monoclinic Ag3 In2 O12 P3 (C2/c), neutral V_O, Wyckoff position 8f (0.14, 0.07, 0.33), in the O-rich limit
functional: DFT (r2SCAN)
unrelaxed defect formation energy: 4.32 eV
change in total magnetic moment: 0.0 μ_B

tetragonal Bi1 Ca1 La1 (I4/mmm)
functional: r2SCAN+rVV10
ε″ (interband, 3 eV): 12
ε″ (interband, 5 eV): 8.7